DFT results

- CoTe (R3m): DFT-HSE06 calculated band gap 0.00 eV
- CsLaCdO3 (P21/m): DFT-HSE06 calculated band gap 3.57 eV